At the r2SCAN+U+rVV10 level, Br6TcV [R-3] shows a unit cell volume (hexagonal axes, Z = 3) of 613.4 Å³ and a volume per atom of 25.56 Å³.